Simulation summary

Task: estimate the r2SCAN+rVV10 result for RbNaTlSb (space group R3m).
Answer: effective mass of holes in the a–b plane 0.52 m0 and effective mass of holes in the c direction 1.3 m0

Q: What does r2SCAN+rVV10 give for GaPSe2S2 (space group C2)?
A: The hole mass 11° off the ab-plane normal is 0.70 m0, the b-axis hole effective mass is 0.79 m0 and the hole eff. mass (11° from a) is 0.89 m0.

Task: estimate the r2SCAN+U result for TiNbF6 (space group I4/mmm).
Answer: effective mass of holes in the a–b plane 7.0 m0 and effective mass of holes in the c direction 3.6 m0

Task: estimate the r2SCAN+rVV10 result for C12H16N6O20Zn (space group P-1).
Answer: effective mass of holes in the c direction 1.6 m0

Task: estimate the r2SCAN+rVV10 result for C16H12K2O6 (space group P21/c).
Answer: b-axis hole effective mass 4.8 m0

Task: estimate the r²SCAN result for BaPd(PO4)2 (space group C2/m).
Answer: b-axis hole effective mass 2.0 m0 and hole mass along the a-axis 4.1 m0

Task: estimate the r²SCAN result for AcPuN₂Br (space group P2₁/m).
Answer: b-axis hole effective mass 2.6 m0 and effective mass of holes in the c direction 6.2 m0

Q: What does r²SCAN give for CuAlZrS4 (space group Imma)?
A: The hole mass along the a-axis is 0.56 m0, the effective mass of holes in the c direction is 0.72 m0 and the b-axis hole effective mass is 0.89 m0.

Task: estimate the r²SCAN result for Ca₃H₅Br (space group Cmcm).
Answer: effective mass of holes in the c direction 0.49 m0, hole mass along the a-axis 0.56 m0 and b-axis hole effective mass 9.6 m0

Task: estimate the r2SCAN+rVV10 result for C2H12CuN8O8 (space group C2/c).
Answer: hole eff. mass (2° from a) 6.5 m0 and b-axis hole effective mass 11 m0

Task: estimate the r2SCAN+U result for Mn2O3 (space group R-3).
Answer: effective mass of holes in the a–b plane 1.8 m0 and effective mass of holes in the c direction 2.0 m0

Q: What does r²SCAN give for ordered CaZr₀.₂₅Ti₀.₇₅SiO₅ (space group P-1)?
A: The hole effective mass along a direction 16° from [110] is 2.6 m0, the hole effective mass along a direction 6° from [101] is 5.2 m0 and the hole effective mass along a direction 24° from [1−10] is 17 m0.